Simulation summary

crystal & theory & remark & result \\
\hline
Ni(111) on BeO(10−10) (wurtzite structure) & r2SCAN+rVV10 with HSE06 band edges & - & barrier height Φ$_{Bn}$ 5.33 eV \\
HfC/AlGaN$_2$ (000$\bar{1}$) interface & r2SCAN with HSE06 band edges & this method failed its lab check & barrier height Φ$_{Bn}$ 1.81 eV; barrier height Φ$_{Bp}$ 2.38 eV \\
NiAl (110)/Si$_3$Ge (112) [diamond structure (110)] & r2SCAN+rVV10 with HSE06 band edges & this method failed a lab check: a barrier's change between two metals on one substrate & barrier height Φ$_{Bn}$ 0.19 eV; barrier height Φ$_{Bp}$ 0.63 eV \\
VNi$_3$ (112)/ScAlCO (10$\bar{1}$1) & r2SCAN+rVV10 with HSE06 band edges & this method failed a lab check: a barrier's change between two metals on one substrate & barrier height Φ$_{Bn}$ 0.64 eV; barrier height Φ$_{Bp}$ 0.52 eV \\
Pm-3m ScPt(110) on Pnma GeSe(100) & r2SCAN+rVV10 with HSE06 band edges & this method failed a lab check: a barrier's change between two metals on one substrate & barrier height Φ$_{Bn}$ 0.63 eV; barrier height Φ$_{Bp}$ 0.70 eV \\
Fm-3m Ag(100) on P63mc AlN(10-10) & r2SCAN+rVV10 with HSE06 band edges & this method failed a lab check: a barrier's change between two metals on one substrate & barrier height Φ$_{Bn}$ 3.18 eV; barrier height Φ$_{Bp}$ 2.47 eV \\
Ta$_2$Si (101)/Mg$_2$Ge (111) & r2SCAN+rVV10 with HSE06 band edges & this method failed a lab check: a barrier's change between two metals on one substrate & barrier height Φ$_{Bn}$ 0.127 eV; barrier height Φ$_{Bp}$ 0.294 eV \\
Ti$_2$N (111)/cubic CdS (110) & r2SCAN+rVV10 with HSE06 band edges & this method failed a lab check: a barrier's change between two metals on one substrate & barrier height Φ$_{Bn}$ -0.0715 eV; barrier height Φ$_{Bp}$ 2.18 eV \\
Ni$_2$In/GaSb (100) interface & r2SCAN with HSE06 band edges & this method failed its lab check & barrier height Φ$_{Bn}$ 0.34 eV; barrier height Φ$_{Bp}$ 0.20 eV \\
Ti3Rh5 on 6H-SiC(0001) & r2SCAN with HSE06 band edges & this method failed its lab check & barrier height Φ$_{Bn}$ 1.06 eV; barrier height Φ$_{Bp}$ 1.85 eV \\
Nb$_3$Al$_2$C (100)/Nb$_2$O$_5$ (111) & r2SCAN+rVV10 with HSE06 band edges & this method failed a lab check: a barrier's change between two metals on one substrate & barrier height Φ$_{Bn}$ 0.24 eV; barrier height Φ$_{Bp}$ 3.87 eV \\
Gd/CdZnTe$_2$ (001) interface & r2SCAN with HSE06 band edges & this method failed a lab check: a barrier's change between two contacts on one III–V crystal; this method failed a lab check: a barrier's change between two nitrides or other such compounds on Si or Ge; 4f levels left out & barrier height Φ$_{Bn}$ 0.38 eV; barrier height Φ$_{Bp}$ 1.10 eV \\
Cd(0001) on BaO-ended BaSnO3(001) (cubic perovskite structure) & r2SCAN+rVV10 with HSE06 band edges & - & barrier height Φ$_{Bn}$ -0.0906 eV \\
NiAl(110) on HfO2(001) (baddeleyite structure) & r2SCAN+rVV10 with HSE06 band edges & - & barrier height Φ$_{Bn}$ 1.65 eV \\
single-layer PtSe$_2$ on a Ti (10$\bar{1}$1) electrode & r2SCAN+rVV10 with HSE06 band edges & the sheet didn't stay whole; this method failed a lab check: a barrier's change between two contacts, against spectra & barrier height Φ$_{Bn}$ 1.673 eV; barrier height Φ$_{Bp}$ 0.068 eV \\
Pt (100)/MgSiAs$_2$ (001) & r2SCAN+rVV10 with HSE06 band edges & this method failed a lab check: a barrier's change between two metals on one substrate & barrier height Φ$_{Bn}$ 1.10 eV; barrier height Φ$_{Bp}$ 0.659 eV \\
Fddd TiGe2(111) on F-43m AgI(110) & r2SCAN+rVV10 with HSE06 band edges & this method failed a lab check: a barrier's change between two metals on one substrate & barrier height Φ$_{Bn}$ 1.21 eV; barrier height Φ$_{Bp}$ 1.06 eV \\
CrO$_2$ (100)/SrBi$_2$O$_4$ (100) & r2SCAN+rVV10 with HSE06 band edges & this method failed a lab check: a barrier's change between two metals on one substrate & barrier height Φ$_{Bn}$ 2.90 eV; barrier height Φ$_{Bp}$ 0.63 eV \\
P63/mmc Ti2AlN(10-10) on R-3m MgCN2(01-12) & r2SCAN+rVV10 with HSE06 band edges & this method failed a lab check: a barrier's change between two metals on one substrate & barrier height Φ$_{Bn}$ 1.75 eV; barrier height Φ$_{Bp}$ 3.28 eV \\
RhO$_2$/AlN (000$\bar{1}$) interface & r2SCAN with HSE06 band edges & this method failed its lab check & barrier height Φ$_{Bn}$ 2.94 eV; barrier height Φ$_{Bp}$ 2.67 eV \\
monolayer SnO on Ta2Se & r2SCAN+rVV10 with HSE06 band edges & this method failed a lab check: a barrier's change between two contacts, against spectra & barrier height Φ$_{Bn}$ 1.61 eV; barrier height Φ$_{Bp}$ 2.38 eV \\
Cu (100)/AgCu$_2$PS$_4$ (010) & r2SCAN+rVV10 with HSE06 band edges & this method failed a lab check: a barrier's change between two metals on one substrate & barrier height Φ$_{Bn}$ 1.10 eV; barrier height Φ$_{Bp}$ 1.40 eV \\
tetragonal YSi$_2$ (001)/CuInO$_2$ (11$\bar{2}$0) & r2SCAN+rVV10 with HSE06 band edges & this method failed a lab check: a barrier's change between two metals on one substrate & barrier height Φ$_{Bn}$ 0.08 eV; barrier height Φ$_{Bp}$ 1.60 eV \\
Pb (111)/ScN (001) & r2SCAN+rVV10 with HSE06 band edges & - & barrier height Φ$_{Bn}$ -0.15 eV \\